Q: What does Boltzmann equation in PET-OMat, on a structure that the potential relaxed and DFT didn't give for the barium chromium vanadium oxide BaCr2VO6 in Cmc2_1 (temperature: 300) (remark: without scattering by spins)?
A: The κ_lat along the b axis at room temperature from the phonon Boltzmann equation with a machine-learned potential is 7.63 W/(m K) and the c-axis phonon thermal conductivity κph at room temperature (Boltzmann transport equation, MLFF) is 2.69 W/(m K).